Calculated properties

We ran DFT-PBEsol on HfZrIn [P4/nmm] (-2.4% isotropic strain within the (110) plane) and found that its minimum optical phonon frequency ω$_{min}$ at the Γ point (imaginary modes negative) is 69.34 cm-1.
We ran DFT-HSE06 on Pt$_4$Ag [I4/m] and found that its minimum optical phonon frequency ω$_{min}$ at the Γ point (imaginary modes negative) is 96.75 cm-1.